compound, space group, method, slope of ln(magnetic moment) vs. ln(volume), bulk modulus of elasticity [GPa]
CrRh4Zn3, P4/mmm, DFT-r2SCAN, 1.12, 199
Ru2FeSi, P4/mmm, DFT-r2SCAN, 0.59, 265
Ba2RhN, P4/mmm, r²SCAN+rVV10, -3.12, 49.1
La10ZnSi5, Fmm2, DFT-r2SCAN, 2.44, 50.1